{"formula": "KBN₂H₆", "sg": "P2₁, monoclinic", "case": "p-type carriers", "xc": "HSE06 + spin-orbit coupling", "remark": "The holes are so heavy that they may hop rather than move in bands, which the calculation assumes", "Seebeck coefficient α for a doping density of 1e+18/cm³ at 300 K [uV/K]": 771, "Seebeck coefficient α for a doping density of 1e+19/cm³ at 300 K [uV/K]": 573, "Seebeck coefficient α for a doping density of 1e+20/cm³ at 300 K [uV/K]": 376, "Seebeck coefficient α for a doping density of 1e+21/cm³ at 300 K [uV/K]": 184}
{"formula": "barium monoferrite", "sg": "Cmc2₁, orthorhombic", "case": "T = 300 K", "xc": "r²SCAN+U", "lattice thermal conductivity along the a axis [W m⁻¹ K⁻¹]": 2.2, "κ_lat (b axis) [W m⁻¹ K⁻¹]": 2.1, "κL along c [W m⁻¹ K⁻¹]": 2.5}